Al2VO4(OH)3 (C2/m) by r2SCAN meta-GGA => mean Bader charge on aluminum atoms 2.60 e, mean Bader charge on vanadium atoms 2.33 e, mean Bader charge on oxygen atoms -1.34 e, mean Bader charge on hydrogen atoms 0.63 e
ordered Sr1.5Ca0.5Sb (Immm, orthorhombic) by r²SCAN+rVV10 => ε_1 at 633 nm 8.7, imaginary dielectric function ε_2(633 nm) 3.6
ZnPtCoZr (F-43m, cubic) by r2SCAN meta-GGA => plasma frequency ω_p 3.67 eV, Fermi velocity v_F (rms) 5.10 ×10⁵ m/s, ρλ 19.3 ×10⁻¹⁶ Ω m²
Ta6CaC3S6 (C2/m, monoclinic) by r2SCAN meta-GGA => ε_1 at 633 nm 7.2, imaginary dielectric function ε_2(633 nm) 3.2
Ta3Au2 (I4/mmm) by DFT (PBEsol) => elastic stiffness constant C33 313.0 GPa, elastic stiffness constant C44 95.06 GPa, Voigt-Reuss-Hill Poisson ratio ν_VRH 0.339, polycrystalline P-wave velocity 4.210 km s⁻¹, isotropic aggregate V_S 2.076 km s⁻¹, Debye characteristic temperature from elastic data 268.7 K
AlMg2AgSe4 (I-42m, tetragonal), XPS Mg 2p3/2 signal by HSE06 hybrid DFT => binding energy relative to the valence band maximum 49.22 eV
GaFeCo2 (Fm-3m, cubic) by r2SCAN meta-GGA => ρ 8.86 g/cm³, energy above the convex hull of competing phases -14 meV per atom, cohesive energy 4.49 eV/atom, total DOS at the Fermi energy 0.34 per eV per atom
K2HgBr2O12N2 (Pnnm, orthorhombic) by r²SCAN shifted to the HSE06 gap => refractive index in the long-wavelength limit 1.73, ε_inf 3.00, index of refraction n for 589 nm light 1.76, optical birefringence (λ → ∞) 0.171, Δn at 589 nm 0.184, Abbe's number 34